{"compound": "ThIrP", "space_group": "I4₁md", "method": "r2SCAN", "density [g/cm³]": 12.57, "energy above competing phases [meV/atom]": -78, "cohesive energy [eV/atom]": 6.89, "states at Fermi level [per eV per atom]": 0.53}
{"compound": "MgMnCo₄", "space_group": "F4̄3m", "system": "double counting: fixed, bands: r2scan, kelvin: 600", "method": "r2SCAN+DMFT at 600 K with a fixed double counting, paramagnetic", "paramagnet's gap by DMFT [eV]": 0.0, "lasting local moment by DMFT [μB]": 3.64, "instantaneous local moment by DMFT [μB]": 3.781}